Computed values

* Al3PAs2 (Cmc21): r²SCAN volume of the unit cell 529.7 Å³, number of formula units Z 4
* Ta₂MoOs (#225): GGA-PBEsol volume of the unit cell (16 atoms) 255.0 Å³
* Al₂RhC₄O₄Cl₇ (#2): r2SCAN+rVV10 volume of the unit cell 783.4 Å³, number of atoms in the cell 36
* Zr₃ScCo₈Al₄ (#221): GGA-PBEsol volume of the unit cell (16 atoms) 213.9 Å³, volume per atom 13.37 Å³